double perovskite Sr2YbRuO6 / r²SCAN shifted to the HSE06 gap / refractive index at 53° from [001] at a wavelength of 589 nm: 2.34 / refractive index at 589 nm in a direction 18° from the a axis: 2.36 / index of refraction along b at a wavelength of 589 nm: 2.37
Y2Ni12As7 (P-6) / r2SCAN / NN Ni–As separation: 2.25 Å / NN Y–As separation: 2.96 Å
GaAlP2 (P63mc) / r2SCAN / mass density: 3.23 g/cc / energy relative to the most stable decomposition products: 5 meV atom⁻¹ / atomization energy per atom: 3.93 eV per atom
β-Ga2O3 (C2/m), at 300 K / r2SCAN / upper cut-off frequency enclosing 50% of the integrated spectral thermal conductivity κ(ω): 79 cm-1 / upper cut-off frequency enclosing 90% of the integrated spectral thermal conductivity κ(ω): 220 cm-1
Zr6MoCu (Pmmm, no. 47) / BEEF-vdW / V/N: 20.8 Å^3/atom
Y5C2I9 (P21/c) / r²SCAN+rVV10 / calculated energy band gap: 0.72 eV
Sr3In2P4 (Pnnm, no. 58) / r²SCAN+rVV10 / calculated energy band gap: 0.98 eV
RbAuBr4 (P2_1/c, no. 14), substitutional O on the Br site (O_Br), 4e (0.46, 0.7, 0.33) / r²SCAN+rVV10 with HSE06 band edges / zero-phonon transition energy for hole capture by the q = -1 defect: 1.79 eV / Franck–Condon relaxation energy on hole trapping by the -1 charge state: 0.50 eV / average phonon energy for hole capture in charge state -1: 13 meV / lower bound on the electron–phonon coupling strength (Huang–Rhys S) for hole capture at defect charge -1: 38.8 / classical barrier ΔE_b for non-radiative hole capture in the -1 charge state: 0.83 eV / E_em (radiative h⁺ capture, initial charge -1): 1.29 eV
tetragonal SnF4(001)/cubic SrTiO3(100) stack / r²SCAN+rVV10 / interface separation energy: 0.630 J m-2 / shortest nearest-neighbour distance across the interface: 2.50 Å
Ge(SO3)2 (P2_1/c, no. 14), substitutional Cl on the O site (Cl_O), 4e (0.3, 0.72, 0.59) / HSE06 / (0/1+) charge transition level above the VBM: 2.67 eV / donor ionization energy (0/1+): 2.40 eV / acceptor ionization energy (1−/0): 4.03 eV / (1−/0) charge transition level below the CBM: 1.04 eV
Fe2Co3Pt3 (Pmmm) / r2SCAN / bare plasma frequency ω_pl: 5.64 eV / √⟨v_F²⟩: 5.92 ×10⁵ m/s / λ × ρ_0: 11.4 ×10⁻¹⁶ Ω m² / minimum plasma frequency: 5.37 eV / largest principal plasma frequency: 5.88 eV / resistivity–mean free path product along the best axis: 9.75 ×10⁻¹⁶ Ω m²
TiRhCoZn (F-43m, no. 216) / PET-OMat-S (machine-learned potential) / E_f: -0.54 eV per atom
SrZrCu4Al2 (P-6m2, no. 187) / r2SCAN / volume magnetization μ_0M: 0.040 T / spin polarization at the Fermi level: 3 %
KTlMoCl6 (P-31c, no. 163) / r²SCAN+U+rVV10 shifted to the HSE06 gap / refractive index at 589 nm (E ⊥ c): 2.06 / n (E ∥ c, λ = 589 nm): 2.11
C6H16Cl2N2Pd (Cc, no. 9) / r²SCAN+rVV10 shifted to the HSE06 gap / index of refraction along b at a wavelength of 589 nm: 1.72 / n (λ = 589 nm, E nearly ⊥ ab): 1.74 / refractive index at 589 nm in a direction 9° from the a axis: 1.80
alpha-GeTe, +0.75% shear deformation between [0001] and [1-100] / PBEsol / softest optical mode frequency at q = 0 (negative if unstable): 73.39 cm-1
Na4Dy3PuS8 (R-3m, no. 166) / r²SCAN shifted to the HSE06 gap / refractive index extrapolated to infinite wavelength: 2.17 / electronic dielectric constant: 4.71 / refractive index n (λ = 589 nm): 2.27 / static electronic birefringence: 0.147 / birefringence (λ = 589 nm): 0.198 / photon energy at which the direct absorption coefficient reaches 1 μm⁻¹: 2.64 eV
ScRuSn4 (I4/mcm, no. 140) / r2SCAN / small-sphere absorption in water over the 400–700 nm range: 11 μm²/μm³ / small-sphere absorption in water over the 700–1350 nm range: 4.2 μm²/μm³
chalcopyrite CuGaSe2 / LDA / shear modulus (isotropic average): 33.4 GPa / polycrystalline Young's modulus E: 87.7 GPa / aggregate Poisson's ratio: 0.312 / elastic tensor component C11: 106 GPa / elastic tensor component C12: 64.2 GPa / elastic tensor component C13: 64.0 GPa
Sr6N3HI2 (P-3m1, no. 164) / r²SCAN+rVV10 / H-site V_zz: 0.00 ×10²¹ V/m² / I-site V_zz: 19.6 ×10²¹ V/m² / EFG asymmetry parameter η at the I site: 0.00 / magnitude of e²qQ/h at the I site: 326 MHz / frequency of the uppermost I NQR line: 97.9 MHz
VMoSe2Te2 (P-6m2, no. 187) / r²SCAN+rVV10 / softest optical mode frequency at q = 0 (negative if unstable): 24.17 cm-1
Zr4TaGe4 (P4_1, no. 76) / r2SCAN / net spin moment: 0.00 μB/atom
tetragonal TiSb2(101)/tetragonal AlGaAs2(112) [zincblende (110)] stack / r²SCAN+rVV10 (remark: this method failed a lab check: work of separation) / interface separation energy: 1.00 J m-2
Pd2GeO6, neutral O vacancy (next to 1 Ge and 2 Pd) in a sheet, 27-atom cell, from the pure elements / LAK (remark: doubtful: it includes the strain energy of another functional's geometry) / formation energy E_f: 2.18 eV
C22H24S2 (P-1), at 1.5 GPa / rVV10 (remark: doubtful) / harmonic mean of the directional hole effective masses: 2.127 m0
Bi2Te3-type In2Te3, mobile electrons / HSE06 with spin–orbit coupling / thermopower S with 1e+18 carriers/cm³ at 600 K: 10 μV/K / thermopower S with 1e+19 carriers/cm³ at 600 K: 10 μV/K / thermopower S with 1e+20 carriers/cm³ at 600 K: 9 μV/K / thermopower S with 1e+21 carriers/cm³ at 600 K: -10 μV/K
Ti2IBr3 (Pmn21) / r²SCAN+U+rVV10 / average volume of titanium atoms by Bader partitioning: 12.9 Å^3 / average volume of iodine atoms by Bader partitioning: 42.7 Å^3 / average volume of bromine atoms by Bader partitioning: 35.7 Å^3
rhombohedral ZrCl2(0001)/tetragonal PtS(100) stack / r²SCAN+rVV10 / interface separation energy: 0.512 J m-2 / shortest nearest-neighbour distance across the interface: 2.56 Å / interface dipole Δ: -1.24 eV
cubic ThP2O7, mobile electrons / HSE06 with spin–orbit coupling / thermopower S with 1e+18 carriers/cm³ at 900 K: -551 μV/K / thermopower S with 1e+19 carriers/cm³ at 900 K: -354 μV/K / thermopower S with 1e+20 carriers/cm³ at 900 K: -168 μV/K / thermopower S with 1e+21 carriers/cm³ at 900 K: -31 μV/K
MgCo(OH)2Cl2 (P3m1) / r²SCAN+U+rVV10 / electron effective mass in the ab plane: 26 m0
La0.75Gd1.25O3 (Ia-3), random alloy / r2SCAN / average first-neighbour La–O interatomic distance: 2.43 Å / average first-neighbour Gd–O interatomic distance: 2.34 Å
BaAu2GeTe4 (I222, no. 23) / r²SCAN with spin–orbit coupling (remark: The undoped crystal's own electrons and holes change the coefficient by 10 μV/K or more up to 10¹⁹ per cm³ at 300 K, up to 10²⁰ at 600 K and up to 10²⁰ at 900 K, and the second set's often at heavier doping and lower temperature too. Those values hang on the overlap, and on giving electrons and holes the same relaxation time. r2SCAN can close a real gap. HSE06 gives these bands a gap of 0.11 eV) / thermoelectric power of the undoped crystal at room temperature with density-of-states scattering: -14 μV/K / thermoelectric power of the undoped crystal at 600 K with density-of-states scattering: -25 μV/K / thermoelectric power of the undoped crystal at 900 K with density-of-states scattering: -22 μV/K